DFT results

## Al(OH)₂Br·2H₂O (C2/c, No. 15)
r2SCAN+rVV10 and r2SCAN results
electron Fröhlich coupling constant: 2.35
electron polaron binding energy Ep: 136 meV
polaron mass for electrons: 0.70 mₑ
average LO phonon energy: 56 meV

## Au₅Pd₂Ca₄ (P2/m, No. 10)
r2SCAN meta-GGA results
ħω_p (intraband, unscreened): 4.77 eV
minimum unscreened ħω_p over polarizations: 4.24 eV
energy of the lowest plasmon mode: 10.00 eV
negative of the ratio of the real to the imaginary part of the permittivity at 633 nm: 0.39
total solar absorptance of an opaque surface: 41 %
T_lum (film thickness 10 nm): 39 %

## CuMg2AlSe4 (I-42m)
r2SCAN+rVV10 results
G: 22 GPa
modulus of elasticity in tension: 58 GPa

## Zr6SnBi (Amm2)
r2SCAN meta-GGA results
CIE 1976 lightness: 78
a* value: 1
b* value: 4
chroma (C*ab): 4

## Sc₂SbS (R3m, No. 160)
r2SCAN meta-GGA results
density of states at the Fermi energy including spin-orbit interaction: 0.57 per eV per atom

## wurtzite MgTe (P63mc), (10-10) surface
r2SCAN meta-GGA results
surface ionization potential (IP): 6.08 eV

## AgPtF₆ (P-31c, No. 163)
SevenNet-l3i5 (machine-learned potential) results
bulk modulus B: 22 GPa

## CuSO4·3H2O (Cc)
r2SCAN meta-GGA results
first-neighbor distance r(H–O): 0.98 Å
first-neighbor distance r(S–O): 1.47 Å
first-neighbor distance r(Cu–O): 1.95 Å

## Ba3Bi2Sb4 (C2/m)
r2SCAN+rVV10 results
450 nm reflectance: 47 %
550 nm reflectance: 44 %
633 nm reflectance: 44 %
650 nm reflectance: 44 %

## (010)-oriented Sr₂ZnPBi surface (P2₁/m, No. 11), 8.9 Å slab
HISS+SOC results
surface ionization potential (IP): 4.23 eV

## CuInTe2 (R3m)
HSE06 hybrid DFT results
lowest zone-centre optic mode frequency (negative when imaginary): 33.49 1/cm

## Gd2S3-type yttrium sesquioxide, Ca-for-Y substitution, direct coordinates 0.18 0.25 0.2, Wyckoff symbol 4c
r2SCAN with HSE06 band edges results
acceptor ionization energy (-1/0): 0.87 eV
(-1/0) CTL below the CBM: 3.41 eV